Compound & Symmetry & Method & Specific heat capacity at 300 K [J/(g K)] \\
\hline
cubic MgO2 & - & DFT-r2SCAN & 0.963 \\
tetragonal SnO & - & r²SCAN+rVV10 & 0.324 \\
Zn4SeS3 & P-43m & DFT-r2SCAN & 0.421 \\
2H-WSe2 & P63/mmc & r²SCAN+rVV10 & 0.203 \\
alpha-Zn2V2O7 & - & DFT-r2SCAN & 0.593 \\
trigonal Cd3Te2S & P3m1 & r²SCAN+rVV10 & 0.231 \\
zinc-blende InAs & F-43m & r²SCAN+rVV10 & 0.251 \\
cubic BAs & F-43m & DFT-r2SCAN & 0.401 \\